According to r2SCAN+D3(BJ)-ATM, Rh2AgSn2 (space group No. 127) has a cell volume V of 174.6 Å³ and a number of formula units Z of 2.
At the r2SCAN level, Zr3Rh (space group No. 121) shows a cell volume V of 660.8 Å³, a number of formula units Z of 8 and a volume per atom of 20.65 Å³.